HfAu<sub>4</sub>Hg (space group C2/m); PBEsol; average distance from the Hg site to its 10 nearest neighbors 2.938 Å